Computed values

rhombohedral Bi15 Lu15 O48 Pb1 Pd1 in R3; r²SCANh; calculated band gap with spin-orbit coupling: 2.85 eV; density: 9.37 g/cm³